Calculated properties

| formula | space group | system | method | remark | result |
|---|---|---|---|---|---|
| K₃AgAu₂Cl₉ | P3̄m1 | - | r2SCAN+rVV10 | - | reflectance (450 nm) 2 %; reflectance (550 nm) 19 %; reflectance (633 nm) 51 %; reflectance (650 nm) 58 % |
| xenotime terbium phosphate | - | - | DFT (r2SCAN) | - | mean phonon frequency (Tb) 150 cm-1; mean phonon frequency (P) 652 cm-1; mean phonon frequency (O) 517 cm-1 |
| hexagonal Ti₂AlC(0001) contact to tetragonal Cu₂WS₄(001) | - | - | r2SCAN+rVV10 with HSE06 band edges | this method failed a lab check: a barrier's change between two metals on one substrate | electron barrier 0.63 eV; hole barrier 1.67 eV |
| SmCuSb₂ | P4/nmm | - | DFT (r2SCAN) | - | superconducting temperature at other mu star without 4f moments (0.10) 0.41 K; superconducting temperature at other mu star without 4f moments (0.16) 0.00 K |
| ordered MgS₀.₂₅Te₀.₇₅ | Pmm2 | neutral Mg vacancy (V(Mg)) (next to 4 Te), 32-atom host supercell | vdW-DF | doubtful: the moment doesn't fit the electron count, so bands are partly filled on this k-mesh | theoretical widest gap near the Fermi level 1.782 eV; theoretical gap between filled and empty levels 0.000 eV |
| strontium nitride hydride (Sr₂NH) | R3̄m | (112̄0) surface plane, film 13.2 angstroms in thickness | hybrid DFT (HSE06) | - | distance between the film's outermost nuclei 11.23 Å; shortest distance between two atoms 2.398 Å |
| V₂IrC | R3̄m | - | time-dependent r2SCAN | - | main peak of electron energy loss by TDDFT 26.7 eV |
| Mg₂Cd₃TeS₄ | I4̄m2 | Te vacancy (V(Te)) | hybrid DFT (HSE06) | - | transition level above valence band (+2/0) 0.61 eV; transition level below conduction band (+2/0) 1.16 eV; transition level above valence band (0/-1) 1.31 eV; transition level below conduction band (0/-1) 0.46 eV; transition level above valence band (-1/-2) 1.55 eV; transition level below conduction band (-1/-2) 0.22 eV |
| α-ZrPt | - | - | DFT (r2SCAN) | - | elastic constant (C44) 91.0 GPa; elastic constant (C55) 93.9 GPa; elastic constant (C66) 26.4 GPa |
| Ba₂Cu₃O₄Cl₂ | I4/mmm | - | r2SCAN+U | - | mean Bader basin volume (Ba) 24.8 Å³; mean Bader basin volume (Cu) 12.6 Å³; mean Bader basin volume (O) 13.8 Å³; mean Bader basin volume (Cl) 34.3 Å³ |
| CsPaSb₂ | R3̄m | - | r2SCAN with spin–orbit coupling | - | r2SCAN gap with the coupling 0.86 eV |
| In3Al2P5 | R3m | - | LDA (VWN) | - | mean electron effective mass 0.10 m_e |
| Ca₂Au₃Bi | P6/mmm | - | DFT (r2SCAN) | - | unscreened plasma energy of free electrons 4.58 eV; least unscreened plasma energy over polarisations 3.93 eV; lowest plasmon 2.00 eV; width of clear window above plasmon 0.00 eV; plasmonic quality −ε1/ε2 at 633 nm 0.29; sunlight absorbed by an opaque piece 43 % |
| Co₂(SeO₃)F₂ | Pnma | absolute temperature 300 K | r2SCAN+U | - | lattice thermal conductivity 5.1 W/(m K); isotopically pure lattice thermal conductivity 5.1 W/(m K); lattice thermal conductivity in 100 nm grains 3.6 W/(m K); lattice thermal diffusivity 1.9 mm²/s; isochoric heat capacity 2.73 MJ/(m³ K); heat capacity weighted anharmonic linewidth percent of frequency 2.1 |
| Ga₂SiS | I4̄2d | S vacancy (V(S)) | DD-RSH-CAM | further charges may be stable | transition level above valence band (+2/0) 0.57 eV; transition level below conduction band (+2/0) 1.55 eV; transition level above valence band (0/-2) 1.27 eV; transition level below conduction band (0/-2) 0.86 eV |
| Cu₃GaAl₂Se₆ | C2 | Ga antisite on the Cu site (Ga(Cu)), 2a site, fractional coordinates 0, 0, 0, growth limit where the defect forms most readily | r2SCAN with HSE06 band edges | - | formation energy with Fermi level at valence band top (charge +2) -0.41 eV; formation energy with Fermi level at valence band top (charge 0) 1.91 eV |
| Ba₃CoScO₆ | R3̄c | - | r2SCAN+U shifted to the HSE06 gap | - | onset of direct absorption at 1 per μm 4.62 eV; theoretical onset above band gap 0.17 eV; onset of direct absorption at 10 per μm 4.73 eV; direct absorption at 589 nm 0.00 per μm; efficiency of an ideal solar cell 0.5 μm thick by direct absorption 0.0 % |
| amorphous Se-Si-As (11 at.% Si and 6 at.% As, balance Se) | - | - | r2SCAN+rVV10 | a learned potential made the glass | harmonic heat capacity (500 K) 0.332 J/(g K); harmonic heat capacity (600 K) 0.335 J/(g K) |
| MnFe₂Co₃ | Cmmm | - | PBEsol+SOC | - | density of states within about 0.2 eV of the Fermi level 1.242 states/eV per atom; largest spin moment on one atom 2.520 μB; largest orbital moment on one atom, in size 0.077 μB |
| NiGe₃Se₂Te₂ | Cm | constrained to the SnGe₃Se₂Te₂ lattice | PET-OMat-S (machine-learned potential) | - | lowest optical phonon at the zone centre (negative if imaginary) -25.20 cm⁻¹ |
| Ba₃Bi₂(PO₄)₄ | C2/c | - | DFT (r2SCAN) | - | mean Bader basin volume (Ba) 23.8 Å³; mean Bader basin volume (Bi) 18.8 Å³; mean Bader basin volume (P) 2.8 Å³; mean Bader basin volume (O) 15.6 Å³ |
| YPd₄Ge | Pmma | - | DFT (r2SCAN) | - | mean Bader basin volume (Y) 15.1 Å³; mean Bader basin volume (Pd) 18.7 Å³; mean Bader basin volume (Ge) 13.7 Å³ |
| MgCd3O4 | Cmmm | - | DFT (r2SCAN) | - | mean phonon frequency (Mg) 257 cm-1; mean phonon frequency (Cd) 137 cm-1; mean phonon frequency (O) 344 cm-1 |
| CsAg₅Te₃ | P4₂/mnm | Sr-for-Ag substitution (Sr(Ag)), Wyckoff position 4g (0.18, 0.82, 0), chemical potential limit giving the lowest defect formation energy | r2SCAN+rVV10 with HSE06 band edges | - | formation energy with Fermi level in mid gap 1.39 eV |
| hexagonal ThIr₅(101̄0) contact to trigonal SrMg₂As₂(101̄1) | - | - | r2SCAN+rVV10 with HSE06 band edges | this method failed a lab check: a barrier's change between two metals on one substrate | electron barrier 0.354 eV; hole barrier 1.50 eV |
| ordered Rb₀.₇₅K₀.₂₅I | Cmmm | - | DFT (LDA) | - | theoretical band gap 3.5 eV |
| orthorhombic gadolinium orthoferrite | - | - | r2SCAN+U | - | elastic constant (C11) 297 GPa; elastic constant (C12) 141 GPa; elastic constant (C13) 145 GPa; elastic constant (C22) 288 GPa; elastic constant (C23) 131 GPa; elastic constant (C33) 302 GPa |
| BaPd(SO₄)₂ | C2/m | - | DFT (r2SCAN) | - | rms displacement at 298 K (S, a) 0.143 Å; rms displacement at 298 K (S, b) 0.096 Å; rms displacement at 298 K (S, c) 0.113 Å; rms displacement at 298 K (O, a) 0.171 Å; rms displacement at 298 K (O, b) 0.139 Å; rms displacement at 298 K (O, c) 0.139 Å |
| ScRuAs | P-62m | - | DFT (r2SCAN) | - | colour CIELAB (L*) 74; colour CIELAB (a*) 1; colour CIELAB (b*) -2; colour CIELAB (C*) 2 |
| ZrTi₂Se₆ | P3̄m1 | ε_[11̄00] = -2.4%, uniaxial | r2SCAN+D3(BJ) | - | volume 23 Å³/atom |
| AlTaO4 | Pbcn | - | DFT (r2SCAN) | - | bulk modulus 262 GPa |
| UCuP₂ | I4/mmm | - | PET-OMat-S (machine-learned potential) | - | volume 16 Å³/atom |